Computed values

tetragonal YTiGe in No. 129 by DFT-r2SCAN -> elastic constant (C11) 150 GPa, elastic constant (C12) 81.0 GPa, elastic constant (C13) 46.6 GPa, elastic constant (C33) 176 GPa, elastic constant (C44) 61.5 GPa, elastic constant (C66) 95.5 GPa
tetragonal LaAlSi in No. 109 by DFT-r2SCAN -> elastic constant (C11) 128 GPa, elastic constant (C12) 50.8 GPa, elastic constant (C13) 50.4 GPa, elastic constant (C33) 188 GPa, elastic constant (C44) 65.7 GPa, elastic constant (C66) 73.3 GPa
tetragonal LaFeRhSi₂ in No. 119 by DFT-r2SCAN -> elastic constant (C11) 205 GPa, elastic constant (C12) 85.8 GPa, elastic constant (C13) 72.1 GPa, elastic constant (C33) 142 GPa, elastic constant (C44) 88.4 GPa, elastic constant (C66) 68.0 GPa
YbPd2Si2 in I4/mmm by DFT-r2SCAN -> elastic constant (C11) 182 GPa, elastic constant (C12) 67.8 GPa, elastic constant (C13) 111 GPa, elastic constant (C33) 213 GPa, elastic constant (C44) 60.7 GPa, elastic constant (C66) 31.8 GPa
monoclinic AgCrF₄ in No. 14 by r2SCAN+U -> elastic constant (C44) 59.9 GPa, elastic constant (C55) 16.3 GPa, elastic constant (C66) 37.1 GPa, elastic constant (C15) 14.9 GPa, elastic constant (C25) 11.3 GPa, elastic constant (C35) 18.7 GPa
rhombohedral Ca₃TeO₆ (calcium orthotellurate) in No. 148 by DFT-r2SCAN -> elastic constant (C11) 193 GPa, elastic constant (C12) 70.3 GPa, elastic constant (C13) 81.3 GPa, elastic constant (C33) 155 GPa, elastic constant (C44) 48.4 GPa, elastic constant (C14) 0.8 GPa
triclinic PdAu₂F₆ in No. 2 by r2SCAN+rVV10 -> elastic constant (C44) 22.4 GPa, elastic constant (C55) 30.6 GPa, elastic constant (C66) 35.8 GPa, elastic constant (C14) -0.8 GPa, elastic constant (C15) -18.6 GPa, elastic constant (C16) 1.6 GPa
Rb3FeO3 in C2/m by r2SCAN+U -> elastic constant (C11) 79.2 GPa, elastic constant (C12) 19.2 GPa, elastic constant (C13) 42.6 GPa, elastic constant (C22) 56.7 GPa, elastic constant (C23) 23.8 GPa, elastic constant (C33) 56.0 GPa